First-principles data

At the Ziman's formula (on r2SCAN's electron-phonon coupling, with PBEsol's spin-orbit correction) level, Hf$_2$ZrSb in Cmcm shows a r2SCAN phonon-limited temperature coefficient of resistivity α at 300 K with any correction for spin-orbit coupling of 0.348 % per K. According to Ziman's formula (on r2SCAN's electron-phonon coupling, with PBEsol's spin-orbit correction), HfTa4WGa4 in P4/m (spin-orbit: if heavy) has a r2SCAN phonon-limited temperature coefficient of resistivity α at 300 K with any correction for spin-orbit coupling of 0.358 % per K. According to Ziman's formula (on r2SCAN's electron-phonon coupling, with PBEsol's spin-orbit correction), NbO-type tungsten mononitride (spin-orbit: if heavy) has a r2SCAN phonon-limited temperature coefficient of resistivity α at 300 K with any correction for spin-orbit coupling of 0.389 % per K. At the Ziman's formula (on r2SCAN's electron-phonon coupling, with PBEsol's spin-orbit correction) level, TaMoC in C2/m shows a r2SCAN phonon-limited temperature coefficient of resistivity α at 300 K with any correction for spin-orbit coupling of 0.420 % per K.